{"compound": "ordered CaMgSi0.5Ge0.5", "space_group": "#26", "method": "r2SCAN meta-GGA", "remark": "without LO-TO splitting", "highest optical phonon frequency at Γ [cm-1]": 290}
{"compound": "Ga3Al3PAs5", "space_group": "#1", "system": "neutral antisite Ga on the Al sublattice (site 2 of 3), 24-atom cell, from the pure elements", "method": "MS2", "remark": "doubtful: it includes the strain energy of another functional's geometry", "E_f [eV]": 0.50}
{"compound": "Li4Pu3AsS8", "space_group": "#166", "method": "r2SCAN meta-GGA", "electron effective mass [m0]": 8.10}
{"compound": "C20H12FeN8Pt", "space_group": "#2", "method": "r2SCAN+rVV10", "G [GPa]": 13.7, "Young's modulus (Y) [GPa]": 35.2, "Poisson ratio": 0.29, "mass density [g/cm^3]": 2.25, "hydrostatic bulk modulus [GPa]": 18.0, "universal anisotropic index": 18}
{"compound": "amorphous Ta–Si–Al–O (17.7 at.% Ta, 9.3 at.% Si, 4 at.% Al and 68.9 at.% O)", "method": "r2SCAN+rVV10", "remark": "a learned potential made the glass", "ρ [g/cm^3]": 5.237, "Young's modulus (Y) [GPa]": 71.456, "mean cationic coordination number ⟨CN⟩": 4.757, "bond length averaged over all bonds [Å]": 1.831, "energy of formation ΔEf [eV/atom]": -3.006}
{"compound": "(100)-oriented Ba3MgTl surface", "space_group": "#26", "method": "r2SCAN+rVV10", "work function Φ [eV]": 2.27}
{"compound": "CaMg2N2", "space_group": "#164", "system": "N vacancy defect, in the growth that favours it most", "method": "r2SCAN with HSE06 band edges", "defect formation energy at the valence band maximum (q = +3) [eV]": -1.73, "defect formation energy at the valence band maximum (q = +2) [eV]": -1.64, "defect formation energy at the valence band maximum (q = +1) [eV]": -0.74, "defect formation energy at the valence band maximum (q = 0) [eV]": 2.46, "defect formation energy at the valence band maximum (q = -1) [eV]": 6.13}
{"compound": "TaCuAl", "space_group": "#74", "method": "r2SCAN meta-GGA", "heat of formation [eV/atom]": -0.32}
{"compound": "orthorhombic CoB(001) on hexagonal V2AlC(0001)", "method": "r2SCAN+rVV10", "separation work [J/m2]": 5.26, "smallest cross-interface atomic separation [Å]": 2.07, "ΔΦ (CoB relative to V2AlC) [eV]": 0.0593}
{"compound": "Ni5ZnSb", "space_group": "P4/mmm", "method": "r2SCAN meta-GGA", "Fermi-level density of states g(EF) in the presence of SOC [per eV per atom]": 0.62}
{"compound": "AgSb", "space_group": "#63", "method": "r2SCAN+rVV10", "Drude plasma energy ħΩ_p [eV]": 7.11, "root-mean-square Fermi velocity [×10⁵ m/s]": 10.9, "λ × ρ0 [×10⁻¹⁶ Ω m²]": 11.0, "lowest plasma frequency ωp [eV]": 5.36, "maximum plasma energy ħω_p [eV]": 8.46, "figure of merit ρλ along the optimal transport axis [×10⁻¹⁶ Ω m²]": 8.86}
{"compound": "Fe2Rh5Ir", "space_group": "#139", "method": "r2SCAN meta-GGA", "heat of formation [eV/atom]": -0.10}
{"compound": "cubic CsMnF3", "space_group": "Pm-3m", "method": "r2SCAN+U", "convex hull distance ΔE_hull [meV/atom]": 0.0, "mass density [g/cm^3]": 5.00}
{"compound": "Hf3Ru2Ni", "space_group": "P4/mmm", "method": "optPBE-vdW", "remark": "doubtful: it includes the strain energy of another functional's geometry", "heat of formation [eV/atom]": -0.67}
{"compound": "ScRhCuAu", "space_group": "#47", "method": "r2SCAN meta-GGA", "heat of formation [eV/atom]": -0.65}
{"compound": "Ru2AlGe", "space_group": "Fm-3m", "method": "r2SCAN meta-GGA", "unscreened free-carrier plasma energy ħω_p [eV]": 6.60, "lowest plasmon energy ħω_pl [eV]": 1.65, "transparency window width above the plasmon energy [eV]": 0.00, "opaque-surface solar absorptance α_sol [%]": 43, "luminous transmittance of a 10 nm thick film [%]": 40, "average imaginary part of the interband relative permittivity (800–2500 nm)": 3.3}
{"compound": "CrBr2", "space_group": "#12", "method": "r2SCAN+U+rVV10", "Bader partial charge averaged over Cr sites [e]": 1.26, "Bader partial charge averaged over Br sites [e]": -0.63}
{"compound": "MgTiCu2", "space_group": "P4/mmm", "method": "PET-OMat-S (machine-learned potential)", "lowest optical phonon frequency at Γ (imaginary shown as negative) [cm-1]": 137.0}
{"compound": "CaAuCdIn", "space_group": "#36", "method": "r2SCAN meta-GGA", "width of the hyperbolic frequency range [eV]": 0.00, "average imaginary part of the interband relative permittivity (800–2500 nm)": 31}
{"compound": "MgPtAuZn", "space_group": "F-43m", "method": "r2SCAN meta-GGA", "calculated electronic band gap Eg with SOC included [eV]": 0.00}
{"compound": "FeTi2Si2", "space_group": "#12", "system": "-3% biaxial strain in the (001) plane, other dimensions held", "method": "GGA-PBEsol", "reflectivity at 589 nm [%]": 51.76, "589 nm refractive index": 3.107, "extinction coefficient k at 589 nm": 2.982, "193 nm refractive index": 2.047, "extinction coefficient k at 193 nm": 2.023}
{"compound": "C10H8Cl4O6Pb", "space_group": "#15", "system": "substitutional N on the O site, site 8f at 0.12 0.09 0.71", "method": "r2SCAN+rVV10 with HSE06 band edges", "E(1+/0) - E_VBM [eV]": 0.81, "E_CBM - E(1+/0) [eV]": 3.87, "E(0/1-) - E_VBM [eV]": 1.92, "E_CBM - E(0/1-) [eV]": 2.75}
{"compound": "La6Sn2ON", "space_group": "#225", "method": "WC", "electronic DOS in a window of about ±0.4 eV centered on the Fermi energy [states/eV per atom]": 0.777, "mixing energy relative to La3SnO and La3SnN in the Pm-3m structure [meV/atom]": -13.29}
{"compound": "Mg6SSe2Te3", "space_group": "#6", "system": "+2.4% biaxial strain in the (100) plane, other dimensions held", "method": "GGA-PBEsol", "E_strain [meV/atom]": 9.472, "direction-averaged in-plane stress σip (positive for tension) [GPa]": 2.097}
{"compound": "SmMgSi", "space_group": "I4/mmm", "system": "elements: metals", "method": "r2SCAN meta-GGA", "lowest antisite pair formation energy [eV]": 2.41}
{"compound": "RuIrPd", "space_group": "P3m1", "system": "(11-20) surface, 8.1 Å film", "method": "SCAN+rVV10", "work function Φ [eV]": 4.80}
{"compound": "CsKCa2Sb2", "space_group": "P4mm", "system": "on the lattice of CsKCa2Bi2", "method": "DD-RSH-CAM", "optical absorption threshold at 10 per micron [eV]": 2.932, "reflectivity at 589 nm [%]": 20.16, "589 nm refractive index": 2.630, "extinction coefficient k at 589 nm": 0.000, "193 nm refractive index": 0.894, "extinction coefficient k at 193 nm": 1.190}
{"compound": "Sr4TeSI2", "space_group": "P2/m", "method": "PET-OMat-S (machine-learned potential)", "lowest optical phonon frequency at Γ (imaginary shown as negative) [cm-1]": 49.76}
{"compound": "Al2Sn(BO3)2F2", "space_group": "I41/amd", "system": "at 300 K", "method": "r2SCAN meta-GGA", "lattice contribution to the thermal conductivity [W m⁻¹ K⁻¹]": 4.0, "isotopically pure κph [W m⁻¹ K⁻¹]": 4.0, "lattice thermal conductivity at a grain size of 100 nm [W m⁻¹ K⁻¹]": 2.6, "lattice thermal diffusivity [mm²/s]": 2.1, "isochoric heat capacity per unit volume [MJ/(m³ K)]": 1.88, "heat-capacity-weighted phonon–phonon linewidth in per cent of frequency": 1.2}
{"compound": "rhombohedral Ga2O3(10-11)/hexagonal BaNiO3(11-20) heterojunction", "method": "r2SCAN+rVV10 with HSE06 band edges", "barrier height for holes going from Ga2O3 to BaNiO3 [eV]": -0.40, "barrier height for electrons going from BaNiO3 to Ga2O3 [eV]": 1.03}
{"compound": "W2NiB2", "space_group": "Immm", "system": "holes", "method": "HSE06+SOC", "maximum PF/τ at room temperature [×10¹⁰ W/(m K² s)]": 19, "maximum PF/τ at 600 K [×10¹⁰ W/(m K² s)]": 43, "maximum PF/τ at 900 K [×10¹⁰ W/(m K² s)]": 47}
{"compound": "InPS4", "space_group": "#82", "method": "r2SCAN+rVV10", "heat of formation [eV/atom]": -0.49}